Simulation summary

| Crystal | Symmetry | System | Functional | Result | observed |
|---|---|---|---|---|---|
| CoRuSi₂ | P4/mmm | - | PET-OMat-S (machine-learned potential) | lowest optical-branch frequency at the BZ center (negative for an imaginary mode) 120.2 1/cm | - |
| Zr₉Ni₈ | Immm | (010) facet, treated as non-magnetic | r²SCAN | surface energy per unit area 1.56 J/m² | - |
| Ag₃Ga | P-3m1 | - | GGA-PBEsol | intrinsic resistivity at 300 K 5.8 μΩ·cm | - |
| zinc-blende Si₀.₅Ge₀.₅ | - | under biaxial strain of -0.5% in the (001) plane | GGA-PBE | calculated Eg 0.50 eV | Si0.5Ge0.5 (alloy, amorphous): optical gap = 1.43 eV (film, hydrogenated a-Si,Ge:H, about 50 at.% Ge, magnetron sputtered, Tauc plot) |
| HgCl2 | Pnma | - | r2SCAN+rVV10 | maximum phonon frequency ω_max at the Gamma point (no NAC) 373 1/cm; frequency of the most intense Raman mode in the 120–400 cm⁻¹ range 304 1/cm; scattering efficiency S of the strongest band at Raman shifts from 120 to 400 cm⁻¹ 1185.0 10⁻⁹ per cm and steradian; total Raman efficiency S_tot in the 120–400 cm⁻¹ window without LO lines 1776.1 10⁻⁹ per cm and steradian; Raman area ratio A_peak/A_total (strongest peak within 120–400 cm⁻¹ over full spectrum) 52 % | - |
| LiLa4NiO8 | Cmmm | double counting: following, kelvin: 600 | PBEsol+DMFT at 600 K, paramagnetic | paramagnetic DFT+DMFT gap 1.5 eV; maximum persistent local magnetic moment along one axis in the paramagnetic state (DMFT) 1.0 μB; largest instantaneous local magnetic moment along one axis from DMFT 1.32 μB | - |
| Bi₂Hf₅S₁₃ | P2/m | - | r2SCAN+rVV10 | net magnetic moment μ 0.00 Bohr magnetons per atom | - |
| ZrNb₂CN₂ | I4/mmm | - | r2SCAN+D3(BJ)+SOC | enthalpy of formation -1.20 eV per atom | - |